Computed values

Co2 Ge1 O4 (space group R-3m), at 600 K by r2SCAN+U => a-axis κ_ph within one 100 nm crystallite 6.7 W/(m·K), intragrain lattice thermal conductivity along b for a grain size of 100 nm 6.7 W/(m·K), grain-interior phonon thermal conductivity parallel to c at 100 nm grain size 7.2 W/(m·K)
Li2AcAlSe3S (space group Cm) by DFT-r2SCAN => cell length a 7.917 angstrom, lattice parameter b 9.796 angstrom, lattice constant c 6.208 angstrom, crystal density 4.789 g/cm3, average nearest-neighbor distance 2.470 angstrom, lattice parameter β (conventional cell) 129.3 degrees
Y2Ag15Zn2 (space group R-3m) by DFT-r2SCAN => ε′(633 nm) -15, ε_2 at 633 nm 7.9
Co2 Ti1 Zr1 (space group P4_2/mmc) by PET-OMat-S (machine-learned potential) => shear modulus (VRH average) 45.60 GPa, Hill Young's modulus E_H 122.4 GPa, largest normal-mode wavenumber at the simulation cell's Brillouin-zone center 266.4 1/cm, ΔE relative to the Fm-3m configuration 1.796 meV per atom, Poisson's ratio ν_H in the Hill approximation 0.342, v_L (polycrystal) 5.124 km/s
As4 Cd2 Si1 Sn1 (space group I-42m) by r2SCAN+rVV10 => ε′(633 nm) 12, ε_2 at 633 nm 5.0
Al9 Pt3 Y1 (space group R32) by DFT-r2SCAN => theoretical SOC-corrected band gap 0.00 eV
Bi1 F8 Ir1 (space group P2_1/m) by r2SCAN+rVV10 => Ir-projected spin moment magnitude from a calculation with spin-orbit coupling 0.78 Bohr magnetons
Y5Mg24 (space group I-43m), (110) surface, ending in 2 Mg over YMg2 by DFT-r2SCAN => direction-averaged surface stress (tensile positive) 0.3 N/m
Ge6 Mn6 Sr1 (space group Cmmm) by DFT-r2SCAN => highest spin moment in any atom-centred sphere 3.62 Bohr magnetons
Cu1 Pd2 Pt2 (space group Immm) by DFT-r2SCAN => Pd-projected spin moment magnitude from a calculation with spin-orbit coupling 0.00 Bohr magnetons, Pt-projected spin moment magnitude from a calculation with spin-orbit coupling 0.00 Bohr magnetons, total spin magnetic moment with spin-orbit coupling 0.00 μB per formula unit
ilmenite-type NiTiO3 by LAK => spin moment of nickel 1.68 Bohr magnetons [observed: ordered moment = 2.2 μB (trigonal, for Ni, 4.2 K)]
stannite Cu2HgSiTe4, Cu on the Hg site, in the growth that favours it most by r2SCAN+rVV10 with HSE06 band edges => midgap formation energy 0.11 eV
CrB-type HfAl (space group Cmcm) by DFT-r2SCAN => RMS atomic displacement (Hf, a axis, 298 K) 0.064 angstrom, √⟨u_b²⟩ of Hf at 298 K 0.066 angstrom, r.m.s. amplitude of thermal vibration of Hf along the c-axis at T = 298 K 0.074 angstrom, RMS atomic displacement (Al, a axis, 298 K) 0.094 angstrom, √⟨u_b²⟩ of Al at 298 K 0.071 angstrom, r.m.s. amplitude of thermal vibration of Al along the c-axis at T = 298 K 0.065 angstrom
Cr1 Ta5 (space group P-3m1) by BEEF-vdW => cell volume per atom 17 A^3/atom
cubic ZnS, substitutional As impurity at the S site by DD-RSH-CAM => (3+/2+) CTL above the VBM 0.03 eV, (3+/2+) CTL below the CBM 4.06 eV, (2+/+) CTL above the VBM 0.51 eV, (2+/+) CTL below the CBM 3.58 eV, (+/0) CTL above the VBM 0.92 eV, (+/0) CTL below the CBM 3.16 eV
chalcopyrite BeSiN2 (space group I-42d) by DFT-PBEsol => C33 402.4 GPa, C44 241.1 GPa, Poisson's ratio ν_H in the Hill approximation 0.197, v_L (polycrystal) 11.96 km/s, polycrystalline transverse sound velocity 7.348 km/s, Debye temperature Θ_D from the average sound velocity 1191 K
Rb2 S3 Zr1 (space group Cmcm) by r2SCAN+rVV10 => hull distance 0.0 meV per atom, E_coh 4.55 eV per atom, crystal density 3.26 g/cm3
Ca1 Co2 O6 (space group P-31m), +2.25% uniaxial strain along [11-20] by DFT-PBEsol => lowest ω_opt(Γ) (< 0 if imaginary) 175.0 1/cm
Mg2MnRh5B2 (space group P4/mbm), (001) surface, ending in Mg2B2 (out of Mg2MnB2) over 5 Rh by DFT-r2SCAN => vacuum work function 3.3 eV
C1 Sc4 Se1 Te2 (space group P2/m) by DFT-r2SCAN => bulk resistivity times mean free path along the axis where the product is largest 53.3 ×10⁻¹⁶ Ω m²
Ge1 Si6 Sn1 (space group P3m1) by HISS => theoretical largest E_g near the Fermi energy 0.632 eV, theoretical energy gap between occupied and unoccupied states 0.632 eV
Mo1 O6 Pd2 (space group P4_2/mnm) by DFT-r2SCAN => cell volume per atom 11 A^3/atom
glassy (Ta2O5)0.52(Al2O3)0.48 by r2SCAN+rVV10 (remark: a learned potential made the glass) => mass per unit volume 6.095 g/cm3, modulus of elasticity in tension 119.930 GPa, mean cation coordination number 5.221, average nearest-neighbor bond length 1.906 angstrom, formation energy E_f -3.094 eV per atom
Al2 Cl8 Ni1 (space group C2/c), at 300 K by r2SCAN+U+rVV10 => median v_g of heat-carrying phonons along the κ_max direction 1.8 km/s, median lifetime of heat-carrying phonons along the direction of highest thermal conductivity 4.4 ps
Ga1 Hf3 In1 N2(001) slab (space group P2/m) by DFT-r2SCAN (remark: on (001), next to Ga) => r²SCAN barrier height E_b for dissociative chemisorption of gaseous H2O 0.26 eV, H2O dissociation barrier relative to the adsorbed molecule at the r2SCAN level 0.62 eV, TS energy for H2O bond scission calculated with the r2SCAN meta-GGA 0.26 eV
Ba2CrNbSO5 (space group I4mm) by DFT (LDA) (remark: not the ground state) => magnetic moment 0.3 μ_B/atom
As4 Ga2 Sr3 (space group C2/c), electrons in the conduction band by r2SCAN with spin–orbit coupling (remark: The undoped crystal's own electrons and holes change the coefficient by 10 μV/K or more up to 10¹⁸ per cm³ at 900 K, and the second set's often at heavier doping and lower temperature too. Those values hang on the gap, and on giving electrons and holes the same relaxation time. r2SCAN usually makes a gap too narrow. HSE06 gives these bands a gap of 1.31 eV) => Seebeck coefficient S at T = 600 K and doping concentration 1e+18 cm⁻³ -583 uV/K, Seebeck coefficient S at T = 600 K and doping concentration 1e+19 cm⁻³ -388 uV/K, Seebeck coefficient S at T = 600 K and doping concentration 1e+20 cm⁻³ -216 uV/K, Seebeck coefficient S at T = 600 K and doping concentration 1e+21 cm⁻³ -102 uV/K
Ni1 O4 W1 (space group P2/c), -0.75% biaxial strain in the (010) plane by MACE-MPA-0 (machine-learned potential) (remark: not the ground state) => lowest ω_opt(Γ) (< 0 if imaginary) 108.8 1/cm
Sr2Ge (100)/InBO3 (10-11) by r2SCAN+rVV10 => interface separation energy 2.09 J/m^2, shortest nearest-neighbour distance across the interface 2.39 angstrom, interface dipole Δ -1.33 eV
F6 Ge1 Mg1 (space group R-3) by DFT-r2SCAN => 11 component of the elastic stiffness tensor in Voigt notation 71.7 GPa, 12 component of the elastic stiffness tensor in Voigt notation -21.0 GPa, 13 component of the elastic stiffness tensor in Voigt notation 27.3 GPa, 33 component of the elastic stiffness tensor in Voigt notation 112 GPa, 44 component of the elastic stiffness tensor in Voigt notation 58.3 GPa, 14 component of the elastic stiffness tensor in Voigt notation -25.0 GPa
Ni5 Sn3 Sr1 (space group Cmcm) by DFT-r2SCAN => orbital-resolved DOS at E_F for Sr 4d (eV⁻¹ per Sr atom) 0.32, orbital-resolved DOS at E_F for Ni 3d (eV⁻¹ per Ni atom) 0.60, orbital-resolved DOS at E_F for Sn 5s (eV⁻¹ per Sn atom) 0.043, orbital-resolved DOS at E_F for Sn 5p (eV⁻¹ per Sn atom) 0.42
In5 Sc1 (space group Cmmm) by DFT-r2SCAN => lightness (L*) 89, redness (a*) 1, b* 0.00, CIELAB chroma 1